When Au₇In₃:Sn (7 Sn_In per 18 In sites) is calculated with DFT-r2SCAN (remark: it fails the test of stability), the volume change on forming from the elements is -2.46 %, the heat of formation is -0.122 eV/atom and the energy above competing phases is 0.028 eV/atom.

We ran DFT-r2SCAN on NiIn with 4 of 12 Ni atoms replaced by Zn and 1 of 12 In atoms by Al and found that its volume change on forming from the elements is -5.07 %, its heat of formation is -0.198 eV/atom and its energy above competing phases is 0.040 eV/atom.

When the compound Au₂Pb is calculated with DFT-r2SCAN, the volume change on forming from the elements is -2.11 %, the heat of formation is -17.88 kJ/mol, the energy above competing phases is -6.0 kJ/mol, the Young's modulus is 58.3 GPa, the bulk modulus is 93 GPa and the shear modulus is 21 GPa.

When AgIn:Fe (2 Fe_Ag per 10 Ag sites) is calculated with DFT-r2SCAN (remark: it fails the test of stability), the volume change on forming from the elements is -4.91 %, the heat of formation is 0.0883 eV/atom and the energy above competing phases is 0.13 eV/atom.

When Ni₃Sn₄:Ag (2 Ag_Ni per 9 Ni sites) is calculated with DFT-r2SCAN, the volume change on forming from the elements is -9.31 %, the heat of formation is -0.164 eV/atom and the energy above competing phases is 0.029 eV/atom.

When Cu6Sn5 with Sb on 1 of 10 Sn sites is calculated with DFT-r2SCAN, the volume change on forming from the elements is -6.37 %, the heat of formation is -0.0290 eV/atom and the energy above competing phases is 0.013 eV/atom.

We ran DFT-r2SCAN on the compound CoZn₁₃ and found that its volume change on forming from the elements is -2.44 %, its heat of formation is -65.9 kJ/mol and its energy above competing phases is -22.1 kJ/mol.

When the compound Pd₂₀Sb₇ is calculated with DFT-r2SCAN, the volume change on forming from the elements is -13.8 %, the heat of formation is -1169 kJ/mol, the energy above competing phases is -30 kJ/mol, the Young's modulus is 85.3 GPa, the bulk modulus is 152 GPa and the shear modulus is 30 GPa.